Q: What does DFT (PBEsol) give for LiAl2Se3Br in Cm?
A: The density ρ is 3.55 g/cm^3.

Q: What does r2SCAN meta-GGA give for LaSnAsP in P4/nmm (without spin polarization)?
A: The density ρ is 5.52 g/cm^3, the cohesive energy (E_coh) is 4.22 eV atom⁻¹ and the N(E_F) is 0.168 per eV per atom.

Measurements on TlReO4 (phase not stated) find a density of 6.89 g/cm³.
Task: estimate the r2SCAN meta-GGA result for TlReO4 in I41/a.
Answer: density ρ 6.89 g/cm^3, energy relative to the most stable decomposition products -171 meV atom⁻¹ and cohesive energy (E_coh) 5.16 eV atom⁻¹

As measured, Bi2Te2S (R-3m) has a density of 7.3 g/cm³ (tetradymite).
Q: What does r2SCAN+rVV10 give for tetradymite (Bi2Te2S) in R-3m?
A: The density ρ is 7.33 g/cm^3, the energy relative to the most stable decomposition products is -9 meV atom⁻¹ and the cohesive energy (E_coh) is 2.98 eV atom⁻¹.

Experimentally, Sr2IrH5 (fluorite-type metal lattice, Fm-3m) has a density of 5.46 g/cm³.
Q: What does r2SCAN meta-GGA give for Sr2IrH5 in I4mm?
A: The density ρ is 5.57 g/cm^3 and the energy relative to the most stable decomposition products is -46 meV atom⁻¹.

In the lab, Zr2Si (I4/mcm) shows a density of 5.99 g/cm³ (tetragonal, theoretical density).
Q: What does DFT (PBE) give for dizirconium silicide in I4/mcm?
A: The density ρ is 6.00 g/cm^3, the energy relative to the most stable decomposition products is -37 meV atom⁻¹, the cohesive energy (E_coh) is 6.44 eV atom⁻¹ and the N(E_F) is 0.52 per eV per atom.

Task: estimate the r2SCAN meta-GGA result for DyCu4In in F-43m.
Answer: density ρ 9.60 g/cm^3 and N(E_F) 0.04 per eV per atom

Q: What does r2SCAN meta-GGA give for Ni3Pd3BAs2 in P-62m?
A: The density ρ is 9.64 g/cm^3, the cohesive energy (E_coh) is 4.52 eV atom⁻¹ and the N(E_F) is 0.29 per eV per atom.